DFT results

* MgSTe$_{4}$Zn$_{4}$ (I-4, no. 82): r²SCAN unit cell volume 548.6 Å³, number of formula units Z 2, volume per atom 27.43 Å³
* Nb$_{6}$PdPt (Pm-3, no. 200): r²SCAN unit cell volume 138.4 Å³, number of atoms in the cell 8
* kesterite Cu$_{2}$Se$_{4}$SnZn (I-4, no. 82): SOGGA unit cell volume 358.8 Å³, number of atoms in the cell 16
* AgCa$_{2}$Ni$_{2}$O$_{12}$V$_{3}$ (P2$_{1}$/c, no. 14): r2SCAN+U unit cell volume (80 atoms) 996.8 Å³